Simulation summary

[DFT-r2SCAN] Ti4GaAlO2 (#187): real part of the dielectric constant at a wavelength of 633 nm = 2.8, ε″(633 nm) = 29
[r²SCAN shifted to the HSE06 gap] Y4MgS7 (Cm): calculated energy difference ΔE (absorption onset minus band gap) = 0.99 eV, direct absorption onset at α = 10 μm⁻¹ = 3.67 eV, direct absorption coefficient at 589 nm = 0.00 per μm, theoretical maximum power conversion efficiency of a 0.5 μm thick solar cell from direct absorption = 6.7 %
[DFT-PBEsol] MgIn2Se2Te2 (#1): vt (polycrystal) = 1.640 km s⁻¹, θD from the mean sound velocity = 172.7 K
[DFT-r2SCAN] ScMgCu4Zn2 (#123): interband part of Im ε(ω) at a photon energy of 0.5 eV = 82, interband part of Im ε(ω) at a photon energy of 0.75 eV = 44, interband part of Im ε(ω) at a photon energy of 1 eV = 32, interband part of Im ε(ω) at a photon energy of 1.25 eV = 33, interband part of Im ε(ω) at a photon energy of 1.5 eV = 20, interband part of Im ε(ω) at a photon energy of 2 eV = 11
[DFT-HSE06] 27R-silicon carbide (#160), -1.5% uniaxial strain along [1-100]: lowest optical-branch frequency at the BZ center (negative for an imaginary mode) = 102.0 cm⁻¹
[r²SCAN+rVV10] C12H36Cl3CrO6S6 (#148): ⟨q_Bader⟩(Cr) = 1.92 e, ⟨q_Bader⟩(H) = 0.11 e, ⟨q_Bader⟩(C) = -0.23 e, ⟨q_Bader⟩(O) = -1.29 e, ⟨q_Bader⟩(S) = 1.20 e, ⟨q_Bader⟩(Cl) = -0.81 e
[DFT-r2SCAN] ScZr2Fe3 (#123): product of resistivity and electron mean free path along the least favourable axis = 58.7 ×10⁻¹⁶ Ω m²
[HSE06+SOC] Al0.25Ga0.75As0.1875Sb0.8125/Al0.25Ga0.75Sb heterojunction, coherently strained to (110)-oriented GaSb: conduction band offset (Al0.25Ga0.75Sb relative to Al0.25Ga0.75As0.1875Sb0.8125) = 0.275 eV, valence band offset (Al0.25Ga0.75As0.1875Sb0.8125 relative to Al0.25Ga0.75Sb) = -0.0639 eV, calculated band gap of Al0.25Ga0.75As0.1875Sb0.8125 = 0.675 eV, calculated band gap of Al0.25Ga0.75Sb = 0.886 eV
[r²SCAN on a learned potential's paths] La5ScZn4 (#123), Sc vacancy (V_Sc) diffusion, path: the easiest: barrier height for migration = 0.99 eV
[DFT-PBEsol] CsGeSbI6 (#149), at 4 GPa (remark: without LO-TO splitting): top zone-centre optical mode = 184 cm⁻¹
[r²SCAN+rVV10 with HSE06 band edges] Pnma LaAsTe(100) on P63/mmc K3Sb(0001): conduction band offset (LaAsTe relative to K3Sb) = -0.46 eV
[r²SCAN+rVV10] C2/c CaGa4O7 (100)/Pna21 cadmium diphosphide (010) interface: ideal work of separation (W_sep) = 1.02 J/m², shortest interfacial contact distance = 1.67 Å, interface dipole barrier = 1.37 eV
[HSE03] C10H6N4O4 (Fmmm), at 1.5 GPa: calculated band gap = 2.6 eV
[M06-2X] Ti2N2O (#139): calculated minimum direct energy gap = 5.038 eV
[BLYP+D3] magnesium oxide (MgO) (#136), -1% uniaxial strain along [110]: strain-induced change in total energy = 0.548 meV per atom, uniaxial stress σ (positive in tension) = -1.330 GPa
[r²SCAN+rVV10] KGdZnTe3 (Cmcm): electron density-of-states effective mass = 1.7 m_e, effective density of states at the conduction band edge at 300 K = 5.8e+19 cm^-3, spacing of the two lowest conduction bands in the spin channel of the CBM = 0.02 eV, effective hole mass = 0.51 m_e, hole density-of-states effective mass = 0.88 m_e, effective density of states in the valence band at 300 K = 2.1e+19 cm^-3